{"compound": "KPtF₃", "space_group": "Pm-3m", "method": "r2SCAN", "energy of formation [eV/atom]": -1.75}